First-principles data

r2SCAN+rVV10 predicts that C$_{18}$H$_{28}$N$_{2}$Si$_{2}$ in P$\bar{1}$ has a m$_{h}$* (2° from b) of 1.4 m₀ and a m$_{h}$* (18° from c*) of 39 m₀.

r2SCAN+rVV10 gives amorphous Ta52Ba19Ti17Ge12 oxide (remark: a learned potential made the glass) a κ$_{min}$ (Cahill-Pohl, 300 K) of 0.72 W m-1 K-1, a Cahill minimum lattice thermal conductivity κ$_{min}$ at high temperature of 0.77 W m-1 K-1, a longitudinal acoustic velocity of 3.95 km/s and a shear wave velocity of 2.13 km/s.

DFT-r2SCAN gives zinc-blende Si$_{0.5}$Ge$_{0.5}$ in F$\bar{4}$3m (at 6 GPa) an a of 5.431 Å, a mass per unit volume of 4.177 g/cm3, a ⟨d$_{NN}$⟩ of 2.352 Å, a shortest center-to-vertex distance in the Ge coordination polyhedron of 2.352 Å, a distance from Ge to its farthest first-shell neighbor of 2.352 Å and a (V − V$_{0}$)/V$_{0}$ of -5.985 %.

DFT-r2SCAN predicts that a neutral sulfur monovacancy in NiTi$_{3}$S$_{6}$ (nickel titanium sulfide) in P$\bar{3}$1c (S-rich) has a formation energy before geometry optimization of 3.42 eV.